First-principles data

formula & space group & case & theory & result \\
\hline
tetragonal BaSrSn2N4 & #82 & +1% axial strain along [110] at fixed cross-section & PBEsol & min. optical phonon freq. at Γ (imag. as negative) 103.0 1/cm \\
orthorhombic FeCo6Al5 & #65 & - & r²SCAN & one-dimensional rms displacement of Fe atoms at 0 K 0.037 Å; one-dimensional rms displacement of Co atoms at 0 K 0.037 Å; one-dimensional rms displacement of Al atoms at 0 K 0.045 Å \\
rhombohedral CdGaSbTe & #160 & - & HSE06 & theoretical min. direct gap 0.59 eV; volumetric mass density 5.61 g/cm^3; energy above the convex hull of competing phases 45 meV/atom \\
orthorhombic VRu3P2 & #26 & - & r²SCAN & elastic constant C11 390 GPa; elastic constant C12 173 GPa; elastic constant C13 151 GPa; elastic constant C22 477 GPa; elastic constant C23 184 GPa; elastic constant C33 330 GPa \\
monoclinic HfF4 & #14 & - & r²SCAN & average Bader volume per Hf atom 9.2 Å^3; average Bader volume per F atom 12.4 Å^3 \\
rhombohedral TlNdS2 & #166 & 300 K & r²SCAN+rVV10 & phonon frequency below which 50% of the heat is carried 66 1/cm; phonon frequency below which 90% of the heat is carried 133 1/cm \\
InGaPAs & Cm & +1% uniaxial strain along [001] & PBEsol & volume 24 Å³ per atom \\
In5NAs4 & Imm2 & - & PET-OMat-S (machine-learned potential) & B_0 54 GPa \\